Crystal & Symmetry & Method & Result \\
\hline
Ba3 P1 Sb1 & P2$_1$/c & r²SCAN+rVV10 & 5p-projected electron count per Ba site in the occupied bands 6.0; mean energy of the filled barium 5p states measured from the valence band edge -13.37 eV; 5s-projected electron count per Sb site in the occupied bands 1.8; mean energy of the filled antimony 5s states measured from the valence band edge -7.83 eV; 5p-projected electron count per Sb site in the occupied bands 4.9; mean energy of the filled antimony 5p states measured from the valence band edge -1.05 eV \\
Bi1 O6 Te1 Y1 & P$\bar{3}$1c & DFT-r2SCAN & 5s-projected electron count per Te site in the occupied bands 0.7; mean energy of the filled tellurium 5s states measured from the valence band edge -9.71 eV; 5p-projected electron count per Te site in the occupied bands 1.2; mean energy of the filled tellurium 5p states measured from the valence band edge -5.71 eV; 2p-projected electron count per O site in the occupied bands 5.0; mean energy of the filled oxygen 2p states measured from the valence band edge -2.77 eV \\
CH3N4NaO2 & P21/c & r²SCAN+rVV10 & 2p-projected electron count per C site in the occupied bands 1.9; mean energy of the filled carbon 2p states measured from the valence band edge -6.57 eV; 2p-projected electron count per O site in the occupied bands 4.9; mean energy of the filled oxygen 2p states measured from the valence band edge -3.66 eV; 2p-projected electron count per N site in the occupied bands 3.4; mean energy of the filled nitrogen 2p states measured from the valence band edge -4.92 eV \\
Fe1 Ir2 Si1 & P4/mmm & DFT-r2SCAN & 5d-projected electron count per Ir site in the occupied bands 8.1; centre of gravity of the occupied Ir 5d states with respect to the Fermi energy -3.83 eV; 3d-projected electron count per Fe site in the occupied bands 6.5; centre of gravity of the occupied Fe 3d states with respect to the Fermi energy -3.52 eV; 3p-projected electron count per Si site in the occupied bands 2.7; centre of gravity of the occupied Si 3p states with respect to the Fermi energy -6.28 eV \\
C16H13N3O6S & P-1 & r²SCAN+rVV10 & 2p-projected electron count per N site in the occupied bands 3.0; mean energy of the filled nitrogen 2p states measured from the valence band edge -5.75 eV; 3p-projected electron count per S site in the occupied bands 1.4; mean energy of the filled sulfur 3p states measured from the valence band edge -6.81 eV \\
Cs2 F5 Hf1 K1 O1 & I4mm & DFT-r2SCAN & 5p-projected electron count per Cs site in the occupied bands 5.9; mean energy of the filled cesium 5p states measured from the valence band edge -6.56 eV; 3p-projected electron count per K site in the occupied bands 6.0; mean energy of the filled potassium 3p states measured from the valence band edge -11.18 eV; 5d-projected electron count per Hf site in the occupied bands 1.7; mean energy of the filled hafnium 5d states measured from the valence band edge -3.08 eV \\
Ir1 K1 O6 Rb2 & Fm$\bar{3}$m & DFT-r2SCAN & 2p-projected electron count per O site in the occupied bands 4.8; mean energy of the filled oxygen 2p states measured from the valence band edge -1.79 eV \\
Hf4 Nb1 Pd3 & P4/mmm & DFT-r2SCAN & 5d-projected electron count per Hf site in the occupied bands 2.9; centre of gravity of the occupied Hf 5d states with respect to the Fermi energy -2.36 eV; 4d-projected electron count per Nb site in the occupied bands 4.4; centre of gravity of the occupied Nb 4d states with respect to the Fermi energy -1.61 eV; 4d-projected electron count per Pd site in the occupied bands 9.2; centre of gravity of the occupied Pd 4d states with respect to the Fermi energy -4.02 eV \\
Bi2 Pb5 Se8 & P$\bar{3}$m1 & r²SCAN+rVV10 & 4p-projected electron count per Se site in the occupied bands 4.6; mean energy of the filled selenium 4p states measured from the valence band edge -2.48 eV \\
Y4ScSe4 & I4/m & DFT-r2SCAN & 4d-projected electron count per Y site in the occupied bands 2.2; 3d-projected electron count per Sc site in the occupied bands 1.9; centre of gravity of the occupied Sc 3d states with respect to the Fermi energy -1.99 eV; 4p-projected electron count per Se site in the occupied bands 4.6; centre of gravity of the occupied Se 4p states with respect to the Fermi energy -5.11 eV \\
Al3 Cu1 Ti6 & P2$_1$/m & DFT-r2SCAN & 3d-projected electron count per Ti site in the occupied bands 3.0; centre of gravity of the occupied Ti 3d states with respect to the Fermi energy -1.31 eV; 3d-projected electron count per Cu site in the occupied bands 9.6; centre of gravity of the occupied Cu 3d states with respect to the Fermi energy -3.26 eV; 3p-projected electron count per Al site in the occupied bands 2.5; centre of gravity of the occupied Al 3p states with respect to the Fermi energy -2.70 eV \\
Al3 Mg1 Pd4 & P4/mmm & DFT-r2SCAN & 4d-projected electron count per Pd site in the occupied bands 9.4; centre of gravity of the occupied Pd 4d states with respect to the Fermi energy -3.90 eV; 3p-projected electron count per Al site in the occupied bands 2.3; centre of gravity of the occupied Al 3p states with respect to the Fermi energy -3.96 eV \\
B2 Se4 Sr1 & Cc & DFT-r2SCAN & 2p-projected electron count per B site in the occupied bands 2.4; 4p-projected electron count per Se site in the occupied bands 4.5; mean energy of the filled selenium 4p states measured from the valence band edge -2.44 eV \\
Ag1 La1 Sc2 & P4/mmm & DFT-r2SCAN & 5d-projected electron count per La site in the occupied bands 2.7; centre of gravity of the occupied La 5d states with respect to the Fermi energy -1.02 eV; 4f-projected electron count per La site in the occupied bands 0.1; centre of gravity of the occupied La 4f states with respect to the Fermi energy -0.59 eV; 3d-projected electron count per Sc site in the occupied bands 1.7; centre of gravity of the occupied Sc 3d states with respect to the Fermi energy -1.06 eV \\
Au1 Cu5 Ge1 & Cmmm & DFT-r2SCAN & 3d-projected electron count per Cu site in the occupied bands 9.8; centre of gravity of the occupied Cu 3d states with respect to the Fermi energy -2.98 eV; 5d-projected electron count per Au site in the occupied bands 9.7; centre of gravity of the occupied Au 5d states with respect to the Fermi energy -4.86 eV; 4s-projected electron count per Ge site in the occupied bands 1.6; centre of gravity of the occupied Ge 4s states with respect to the Fermi energy -8.84 eV \\
C$_{11}$H$_{14}$O$_2$S & P2$_1$ & r²SCAN+rVV10 & 2p-projected electron count per C site in the occupied bands 2.9; mean energy of the filled carbon 2p states measured from the valence band edge -4.70 eV; 1s-projected electron count per H site in the occupied bands 0.7; mean energy of the filled hydrogen 1s states measured from the valence band edge -5.27 eV; 2p-projected electron count per O site in the occupied bands 4.6; mean energy of the filled oxygen 2p states measured from the valence band edge -3.04 eV \\
ordered CaMg$_{0.5}$Zn$_{1.5}$Ag$_2$ & P$\bar{4}$m2 & DFT-r2SCAN & 4d-projected electron count per Ag site in the occupied bands 9.9; centre of gravity of the occupied Ag 4d states with respect to the Fermi energy -5.22 eV; 3d-projected electron count per Zn site in the occupied bands 10; centre of gravity of the occupied Zn 3d states with respect to the Fermi energy -7.53 eV \\
In1 Pt6 V1 & P4/mmm & DFT-r2SCAN & 5p-projected electron count per In site in the occupied bands 2.1; centre of gravity of the occupied In 5p states with respect to the Fermi energy -4.84 eV \\
As1 Pd8 V2 & Immm & DFT-r2SCAN & 4p-projected electron count per As site in the occupied bands 3.4; centre of gravity of the occupied As 4p states with respect to the Fermi energy -5.17 eV \\
Er1 F4 Tl1 & Cmcm & DFT-r2SCAN & 2p-projected electron count per F site in the occupied bands 5.6; mean energy of the filled fluorine 2p states measured from the valence band edge -2.65 eV \\
Ho5 N6 Y1 & C2/m & DFT-r2SCAN & 5d-projected electron count per Ho site in the occupied bands 1.4; mean energy of the filled holmium 5d states measured from the valence band edge -2.09 eV; 4d-projected electron count per Y site in the occupied bands 1.4; mean energy of the filled yttrium 4d states measured from the valence band edge -2.06 eV; 2p-projected electron count per N site in the occupied bands 4.2; mean energy of the filled nitrogen 2p states measured from the valence band edge -1.88 eV \\
B3 Co1 Ta1 & Cmcm & DFT-r2SCAN & 5d-projected electron count per Ta site in the occupied bands 4.0; centre of gravity of the occupied Ta 5d states with respect to the Fermi energy -5.08 eV; 3d-projected electron count per Co site in the occupied bands 7.8; centre of gravity of the occupied Co 3d states with respect to the Fermi energy -2.45 eV; 2p-projected electron count per B site in the occupied bands 2.6; centre of gravity of the occupied B 2p states with respect to the Fermi energy -6.22 eV \\
Br6 K1 Li2 Mn1 & P$\bar{1}$ & r²SCAN+U+rVV10 & 3p-projected electron count per K site in the occupied bands 6.0; mean energy of the filled potassium 3p states measured from the valence band edge -12.37 eV; 3d-projected electron count per Mn site in the occupied bands 5.1; mean energy of the filled manganese 3d states measured from the valence band edge -3.80 eV; 4p-projected electron count per Br site in the occupied bands 5.6; mean energy of the filled bromine 4p states measured from the valence band edge -1.66 eV \\
B2 Ti1 W2 & P4/mbm & DFT-r2SCAN & 3d-projected electron count per Ti site in the occupied bands 2.9; centre of gravity of the occupied Ti 3d states with respect to the Fermi energy -2.74 eV; 5d-projected electron count per W site in the occupied bands 4.9; centre of gravity of the occupied W 5d states with respect to the Fermi energy -3.64 eV; 2p-projected electron count per B site in the occupied bands 2.6; centre of gravity of the occupied B 2p states with respect to the Fermi energy -4.84 eV \\
F3 Y1 & P6$_3$/mmc & DFT-r2SCAN & 4d-projected electron count per Y site in the occupied bands 0.9; mean energy of the filled yttrium 4d states measured from the valence band edge -2.73 eV; 2p-projected electron count per F site in the occupied bands 5.6; mean energy of the filled fluorine 2p states measured from the valence band edge -1.82 eV \\
ScRuP & P-62m & DFT-r2SCAN & 3d-projected electron count per Sc site in the occupied bands 1.9; centre of gravity of the occupied Sc 3d states with respect to the Fermi energy -2.98 eV; 4d-projected electron count per Ru site in the occupied bands 7.4; centre of gravity of the occupied Ru 4d states with respect to the Fermi energy -2.82 eV; 3p-projected electron count per P site in the occupied bands 3.7; centre of gravity of the occupied P 3p states with respect to the Fermi energy -4.74 eV \\
C$_{10}$H$_{11}$NO$_4$ & P$\bar{1}$ & r²SCAN+rVV10 & 2p-projected electron count per C site in the occupied bands 2.8; mean energy of the filled carbon 2p states measured from the valence band edge -3.87 eV; 1s-projected electron count per H site in the occupied bands 0.7; mean energy of the filled hydrogen 1s states measured from the valence band edge -4.43 eV; 2p-projected electron count per O site in the occupied bands 4.4; mean energy of the filled oxygen 2p states measured from the valence band edge -2.87 eV \\
Ba1 Si1 Sn1 Zn2 & I4mm & DFT-r2SCAN & 5p-projected electron count per Sn site in the occupied bands 3.8; centre of gravity of the occupied Sn 5p states with respect to the Fermi energy -2.75 eV; 3p-projected electron count per Si site in the occupied bands 3.8; centre of gravity of the occupied Si 3p states with respect to the Fermi energy -2.95 eV \\
CaScIO6 & P-31c & DFT-r2SCAN & 3d-projected electron count per Sc site in the occupied bands 1.1; mean energy of the filled scandium 3d states measured from the valence band edge -2.33 eV; 5p-projected electron count per I site in the occupied bands 1.4; mean energy of the filled iodine 5p states measured from the valence band edge -5.68 eV; 2p-projected electron count per O site in the occupied bands 5.0; mean energy of the filled oxygen 2p states measured from the valence band edge -1.94 eV \\
K3InF6 & Pn-3 & DFT-r2SCAN & 2p-projected electron count per F site in the occupied bands 5.7; mean energy of the filled fluorine 2p states measured from the valence band edge -0.71 eV \\
Bi1 Cu2 O6 V1 & P$\bar{1}$ & r²SCAN+U & 3d-projected electron count per V site in the occupied bands 2.9; mean energy of the filled vanadium 3d states measured from the valence band edge -3.45 eV; 2p-projected electron count per O site in the occupied bands 5.0; mean energy of the filled oxygen 2p states measured from the valence band edge -2.81 eV \\
Ir2 Sc3 Sn3 & P$\bar{6}$2m & DFT-r2SCAN & 3d-projected electron count per Sc site in the occupied bands 1.9; centre of gravity of the occupied Sc 3d states with respect to the Fermi energy -2.37 eV; 5d-projected electron count per Ir site in the occupied bands 8.1; centre of gravity of the occupied Ir 5d states with respect to the Fermi energy -2.68 eV; 5s-projected electron count per Sn site in the occupied bands 1.4; centre of gravity of the occupied Sn 5s states with respect to the Fermi energy -7.76 eV \\